First-principles data

cuprite copper(I) oxide, -0.5% biaxial strain in the (001) plane by WC -> mean electron mass 0.94 m_e; vs experiment: unstrained Cu2O (Pn-3m): electron mass 0.96 m_e
zinc-blende BP (space group F-43m) by PBEsol -> mean electron mass 0.31 m_e; vs experiment: electron mass 0.67 m_e (zincblende, 300 K)